In6Se7 in #11 by HSE -> m_e* (lightest direction) 0.23 m0, largest principal electron effective mass 0.45 m0, electron effective mass m_n* (density of states) 0.29 m0, effective density of states at the conduction band edge at 300 K 3.9e+18 cm^-3, m_h 0.36 m0, smallest eigenvalue of the hole effective mass tensor 0.23 m0
Bi4MnS7 in C2/m by HSE -> m_e* (lightest direction) 0.14 m0, largest principal electron effective mass 1.1 m0, electron effective mass m_n* (density of states) 0.31 m0, effective density of states at the conduction band edge at 300 K 4.2e+18 cm^-3, m_h 1.0 m0, smallest eigenvalue of the hole effective mass tensor 0.63 m0